First-principles data

We ran r2SCAN+rVV10 with HSE06 band edges on monolayer MoSSe (S side down) on Pb(111) (remark: this method failed a lab check: a barrier's change between two contacts, against spectra) and found that its n-type Schottky barrier height is 0.242 eV and its p-type Schottky barrier height is 1.71 eV.
When Ru4Si3(001) (Pnma) on a Sr2B2O5(001) (P21/c) substrate is calculated with r2SCAN+rVV10 with HSE06 band edges (remark: this method failed a lab check: a barrier's change between two metals on one substrate), the n-type Schottky barrier height is 1.78 eV and the p-type Schottky barrier height is 4.39 eV.
When InGaAs2(110) covered by Mg is calculated with r2SCAN with HSE06 band edges (remark: this method failed a lab check: a barrier's change between two contacts on one III–V crystal; this method failed a lab check: a barrier's change between two nitrides or other such compounds on Si or Ge), the n-type Schottky barrier height is -0.203 eV and the p-type Schottky barrier height is 0.722 eV.
When RuAl(110) (Pm-3m) on a SrP(10-10) (P-62m) substrate is calculated with r2SCAN+rVV10 with HSE06 band edges (remark: this method failed a lab check: a barrier's change between two metals on one substrate), the n-type Schottky barrier height is 0.44 eV and the p-type Schottky barrier height is 0.69 eV.
We ran r2SCAN+rVV10 with HSE06 band edges on Fddd TiSi2(010) on Pnma SrCaGe(001) (remark: this method failed a lab check: a barrier's change between two metals on one substrate) and found that its n-type Schottky barrier height is 0.549 eV and its p-type Schottky barrier height is 0.308 eV.
When P-6m2 WC(10-10) on I-42m Cu2ZnSiTe4(001) is calculated with r2SCAN+rVV10 with HSE06 band edges (remark: this method failed a lab check: a barrier's change between two metals on one substrate), the n-type Schottky barrier height is 0.79 eV and the p-type Schottky barrier height is 0.09 eV.
When Er(0001) (P63/mmc) on a ZnSnSb2(101) (I-42d) substrate is calculated with r2SCAN+rVV10 with HSE06 band edges (remark: this method failed a lab check: a barrier's change between two metals on one substrate; 4f levels left out), the n-type Schottky barrier height is 0.254 eV and the p-type Schottky barrier height is 0.108 eV.
We ran r2SCAN+rVV10 with HSE06 band edges on Be(0001) on Si3N4(10−10) (β-silicon nitride structure) and found that its n-type Schottky barrier height is 3.84 eV.
We ran r2SCAN with HSE06 band edges on c-BN(001) covered by Ta2B (remark: this method failed its lab check) and found that its n-type Schottky barrier height is 1.81 eV and its p-type Schottky barrier height is 3.97 eV.
We ran r2SCAN+rVV10 with HSE06 band edges on Au(110) (Fm-3m) on a ZrMo2O8(001) (C2/c) substrate, coincidence cell 2 (remark: this method failed a lab check: a barrier's change between two metals on one substrate) and found that its n-type Schottky barrier height is 0.360 eV and its p-type Schottky barrier height is 3.97 eV.
When W2C(111) (Pbcn) on a Sr3SiO(010) (Pnma) substrate is calculated with r2SCAN+rVV10 with HSE06 band edges (remark: this method failed a lab check: a barrier's change between two metals on one substrate), the n-type Schottky barrier height is 0.699 eV and the p-type Schottky barrier height is -0.0153 eV.
We ran r2SCAN+rVV10 with HSE06 band edges on P4/mmm TiAl(101) on P63/mmc MoTe2(0001) (remark: this method failed a lab check: a barrier's change between two metals on one substrate) and found that its n-type Schottky barrier height is 0.34 eV and its p-type Schottky barrier height is 0.87 eV.
When Pd3S(001) (Cmcm) on a Ba2OTe(001) (P4/nmm) substrate is calculated with r2SCAN+rVV10 with HSE06 band edges (remark: this method failed a lab check: a barrier's change between two metals on one substrate), the n-type Schottky barrier height is 1.16 eV and the p-type Schottky barrier height is 1.25 eV.
When TiN(001) bonded to KBr(110) (rock salt structure) is calculated with r2SCAN+rVV10 with HSE06 band edges, the n-type Schottky barrier height is 1.36 eV.
When NdGa2(10-11) (P6/mmm) on a BAs(110) (F-43m) substrate is calculated with r2SCAN+rVV10 with HSE06 band edges (remark: this method failed a lab check: a barrier's change between two metals on one substrate; 4f levels left out), the n-type Schottky barrier height is 1.44 eV and the p-type Schottky barrier height is 0.32 eV.
We ran r2SCAN+rVV10 with HSE06 band edges on Ru(10-11) (P63/mmc) on an AlInN2(010) (Pmc21) [wurtzite (10-10)] substrate (remark: this method failed a lab check: a barrier's change between two metals on one substrate) and found that its n-type Schottky barrier height is 0.48 eV and its p-type Schottky barrier height is 2.04 eV.
When the interface between Ti0.6Ba0.4O1.6 and GaN is calculated with r2SCAN with hybrid band edges (remark: a learned potential made the glass; this method failed a lab check: barrier for electrons), the ΔE_c (insulator relative to the semiconductor) is 1.664 eV.
We ran r2SCAN+rVV10 with HSE06 band edges on V3B4(001) (Immm) on a ZnSnAs2(100) (I-42d) substrate (remark: this method failed a lab check: a barrier's change between two metals on one substrate) and found that its n-type Schottky barrier height is 0.239 eV and its p-type Schottky barrier height is 0.404 eV.
When H-terminated diamond(100) covered by Ta2Se is calculated with r2SCAN with HSE06 band edges (remark: this method failed its lab check), the n-type Schottky barrier height is 4.89 eV and the p-type Schottky barrier height is 0.40 eV.
We ran r2SCAN+rVV10 with HSE06 band edges on P63/mmc Ti3Al(10-10) on P63/mmc BN(0001), fit 2 (remark: this method failed a lab check: a barrier's change between two metals on one substrate) and found that its n-type Schottky barrier height is 1.81 eV and its p-type Schottky barrier height is 3.71 eV.
We ran HSE on N in place of Ge or Si at the interface of C49-TiSi2(010) on Si0.5Ge0.5(001) (1.62×10¹⁴ per cm²) (remark: another sort of site lies lower; an idealized interface; the same calculation in r2SCAN failed its lab check) and found that its Schottky barrier height for electrons is 0.52 eV and its valence-band Schottky barrier is 0.41 eV.
When Pnnm CuSe2(010) on P6322 SrTa4O11(11-20) is calculated with r2SCAN+rVV10 with HSE06 band edges (remark: this method failed a lab check: a barrier's change between two metals on one substrate), the n-type Schottky barrier height is 2.37 eV and the p-type Schottky barrier height is 2.55 eV.
We ran r2SCAN with hybrid band edges on the interface between Ca0.9La0.1O1.05 and GaN (remark: a learned potential made the glass; this method failed a lab check: barrier for electrons) and found that its ΔE_c (insulator relative to the semiconductor) is 1.195 eV.
We ran r2SCAN+rVV10 with HSE06 band edges on Ru2Si(010) (Pnma) on a CaGeN2(100) (I-42d) substrate (remark: this method failed a lab check: a barrier's change between two metals on one substrate) and found that its n-type Schottky barrier height is 1.49 eV and its p-type Schottky barrier height is 2.52 eV.